DFT results

r2SCAN meta-GGA predicts that Ni3In in P63/mmc (at 600 K) has a cubic forces at classical thermal displacements percent of harmonic of 25, a four phonon percent of heat carrying phonons scattering of 13 and a tunnelling percent of conductivity of 12. r2SCAN meta-GGA gives Ba4Hf3O10 in I4/mmm, tetragonal (at a temperature of 300 K) a cubic forces at classical thermal displacements percent of harmonic of 15, a four phonon percent of heat carrying phonons scattering of 14 and a tunnelling percent of conductivity of 11.